When ZrTi2Si (space group Cmcm) is calculated with r²SCAN, the Zr-site Vzz is -6.55 ×10²¹ V/m², the Zr quadrupolar asymmetry parameter ηQ is 0.80, the abs(CQ) for Zr is 27.9 MHz, the highest ν_NQR(Zr) is 7.61 MHz, the Ti-site Vzz is 1.72 ×10²¹ V/m² and the Ti quadrupolar asymmetry parameter ηQ is 0.36.

We ran r²SCAN on RhIr7 (space group Fm-3m) and found that its Rh-site Vzz is 0.00 ×10²¹ V/m².

We ran r²SCAN on SrAg2Ga6 (space group Immm) and found that its Sr-site Vzz is -3.06 ×10²¹ V/m², its Sr quadrupolar asymmetry parameter ηQ is 0.56, its abs(CQ) for Sr is 22.6 MHz, its highest ν_NQR(Sr) is 3.67 MHz, its Ag-site Vzz is -4.37 ×10²¹ V/m² and its Ag quadrupolar asymmetry parameter ηQ is 0.74.

We ran r²SCAN on Sc2Ti2Ge2C (space group I4/mmm) and found that its C-site Vzz is 1.35 ×10²¹ V/m² and its C quadrupolar asymmetry parameter ηQ is 0.00.

We ran r²SCAN+rVV10 on Rb4SbBr (space group C2/c) and found that its Sb-site Vzz is 5.78 ×10²¹ V/m², its Sb quadrupolar asymmetry parameter ηQ is 0.28, its abs(CQ) for Sb is 75.8 MHz, its highest ν_NQR(Sb) is 22.4 MHz, its Br-site Vzz is -0.45 ×10²¹ V/m² and its Br quadrupolar asymmetry parameter ηQ is 0.52.

We ran r²SCAN on ZrVPd6 (space group P4/mmm) and found that its Zr-site Vzz is -0.08 ×10²¹ V/m², its Zr quadrupolar asymmetry parameter ηQ is 0.00, its abs(CQ) for Zr is 0.346 MHz, its highest ν_NQR(Zr) is 0.104 MHz, its V-site Vzz is 0.26 ×10²¹ V/m² and its V quadrupolar asymmetry parameter ηQ is 0.00.

We ran r²SCAN+rVV10 on KTlSiTe2S (space group C2/m) and found that its K-site Vzz is 1.16 ×10²¹ V/m², its K quadrupolar asymmetry parameter ηQ is 0.61, its abs(CQ) for K is 1.69 MHz, its highest ν_NQR(K) is 0.897 MHz, its Tl-site Vzz is 5.72 ×10²¹ V/m² and its Tl quadrupolar asymmetry parameter ηQ is 0.98.

When NaZr2VF11 (space group C2/m) is calculated with r²SCAN+U, the Na-site Vzz is 1.77 ×10²¹ V/m², the Na quadrupolar asymmetry parameter ηQ is 0.22, the abs(CQ) for Na is 4.46 MHz, the highest ν_NQR(Na) is 2.25 MHz, the Zr-site Vzz is 6.57 ×10²¹ V/m² and the Zr quadrupolar asymmetry parameter ηQ is 0.87.

When SrZnPBr (space group R-3m) is calculated with r²SCAN+rVV10, the Sr-site Vzz is -1.07 ×10²¹ V/m², the Sr quadrupolar asymmetry parameter ηQ is 0.00, the abs(CQ) for Sr is 7.86 MHz, the highest ν_NQR(Sr) is 1.31 MHz, the Zn-site Vzz is -0.22 ×10²¹ V/m² and the Zn quadrupolar asymmetry parameter ηQ is 0.00.

When Sn2OClF (space group Cmme) is calculated with r²SCAN, the Cl-site Vzz is 1.81 ×10²¹ V/m², the Cl quadrupolar asymmetry parameter ηQ is 0.94, the abs(CQ) for Cl is 3.58 MHz, the highest ν_NQR(Cl) is 2.03 MHz, the F-site Vzz is -1.81 ×10²¹ V/m² and the F quadrupolar asymmetry parameter ηQ is 0.77.

We ran r²SCAN on La4CoGa12 (space group Im-3m) and found that its La-site Vzz is 5.56 ×10²¹ V/m², its La quadrupolar asymmetry parameter ηQ is 0.02, its abs(CQ) for La is 27.7 MHz and its highest ν_NQR(La) is 5.93 MHz.

When LiPoO2Br (space group P2_1/m) is calculated with r²SCAN, the Br-site Vzz is -6.46 ×10²¹ V/m², the Br quadrupolar asymmetry parameter ηQ is 0.78, the abs(CQ) for Br is 48.2 MHz and the highest ν_NQR(Br) is 26.5 MHz.

We ran r²SCAN on M'-LuTaO4 (space group P2/c) and found that its Lu-site Vzz is -12.4 ×10²¹ V/m², its Lu quadrupolar asymmetry parameter ηQ is 0.02, its abs(CQ) for Lu is 1048 MHz, its highest ν_NQR(Lu) is 224 MHz, its Ta-site Vzz is -29.5 ×10²¹ V/m² and its Ta quadrupolar asymmetry parameter ηQ is 0.14.

When BaVF5 (space group P2_12_12_1) is calculated with r²SCAN+U, the Ba-site Vzz is 2.71 ×10²¹ V/m², the Ba quadrupolar asymmetry parameter ηQ is 0.72, the abs(CQ) for Ba is 15.5 MHz, the highest ν_NQR(Ba) is 8.38 MHz, the V-site Vzz is -8.53 ×10²¹ V/m² and the V quadrupolar asymmetry parameter ηQ is 0.38.

When Ba4Y2Cu5FeO14 (space group Cmmm) is calculated with r²SCAN+U, the Fe-site Vzz is 7.04 ×10²¹ V/m² and the Fe quadrupolar asymmetry parameter ηQ is 0.04.

When Rb3CuO2 (space group P2_1/c) is calculated with r²SCAN, the Cu-site Vzz is -10.9 ×10²¹ V/m², the Cu quadrupolar asymmetry parameter ηQ is 0.03, the abs(CQ) for Cu is 57.8 MHz and the highest ν_NQR(Cu) is 28.9 MHz.

When Ba6BiP2I3 (space group C2/m) is calculated with r²SCAN+rVV10, the Bi-site Vzz is 12.3 ×10²¹ V/m², the Bi quadrupolar asymmetry parameter ηQ is 0.57, the abs(CQ) for Bi is 126 MHz, the highest ν_NQR(Bi) is 20.4 MHz, the P-site Vzz is 1.17 ×10²¹ V/m² and the P quadrupolar asymmetry parameter ηQ is 0.53.

We ran r²SCAN on ZrTi4Ga2 (space group Cmmm) and found that its Zr-site Vzz is -2.97 ×10²¹ V/m², its Zr quadrupolar asymmetry parameter ηQ is 0.68, its abs(CQ) for Zr is 12.6 MHz, its highest ν_NQR(Zr) is 3.53 MHz, its Ga-site Vzz is 4.68 ×10²¹ V/m² and its Ga quadrupolar asymmetry parameter ηQ is 0.61.

When Hf3VIn2C2 (space group P3m1) is calculated with r²SCAN, the V-site Vzz is 1.39 ×10²¹ V/m², the V quadrupolar asymmetry parameter ηQ is 0.79, the abs(CQ) for V is 1.75 MHz and the highest ν_NQR(V) is 0.350 MHz.

We ran r²SCAN+U+rVV10 on ordered VBr2.5Cl0.5 (space group P1) and found that its Cl-site Vzz is -9.28 ×10²¹ V/m², its Cl quadrupolar asymmetry parameter ηQ is 0.19, its abs(CQ) for Cl is 18.3 MHz and its highest ν_NQR(Cl) is 9.22 MHz.

We ran r²SCAN on Sc2ZrNiCu2In3 (space group Amm2) and found that its Cu-site Vzz is 2.29 ×10²¹ V/m², its Cu quadrupolar asymmetry parameter ηQ is 0.59, its abs(CQ) for Cu is 12.2 MHz and its highest ν_NQR(Cu) is 6.43 MHz.

We ran r²SCAN on YMn12C6 (space group R-3m) and found that its Y-site Vzz is -8.17 ×10²¹ V/m², its Y quadrupolar asymmetry parameter ηQ is 0.00, its C-site Vzz is 1.31 ×10²¹ V/m² and its C quadrupolar asymmetry parameter ηQ is 0.69.

When YClF2 (space group Cmcm) is calculated with r²SCAN, the F-site Vzz is -4.07 ×10²¹ V/m² and the F quadrupolar asymmetry parameter ηQ is 0.26.

When AgInAs2Se6 (space group P-31c) is calculated with r²SCAN+rVV10, the Ag-site Vzz is -2.31 ×10²¹ V/m², the Ag quadrupolar asymmetry parameter ηQ is 0.00, the In-site Vzz is -2.68 ×10²¹ V/m², the In quadrupolar asymmetry parameter ηQ is 0.00, the abs(CQ) for In is 50.0 MHz and the highest ν_NQR(In) is 8.34 MHz.